{"formula": "monoclinic Y₆TeSe₂S₃", "sg": "C2/m", "xc": "DFT-r2SCAN", "unscreened intraband plasma energy [eV]": 3.22, "minimum unscreened ħω_p over polarizations [eV]": 1.94, "lowest plasmon excitation energy [eV]": 17.08, "negative of the ratio of the real to the imaginary part of the permittivity at 633 nm": 0.63, "absorptance averaged over the solar spectrum in the opaque limit [%]": 43, "luminous transmittance T_lum for a 10 nm thin film [%]": 51}